Calculated properties

* cubic K₄BrF₃ in Pm3̄m: r2SCAN+D3(BJ) (remark: doubtful: it includes the strain energy of another functional's geometry) energy of mixing from KF and KBr in the Fm-3m structure 192.6 meV/atom
* cubic K₄Br₃F in Pm3̄m: DFT-LDA (remark: doubtful: the cell and its end members may not have kept one structure) energy of mixing from KF and KBr in the Fm-3m structure 119.0 meV/atom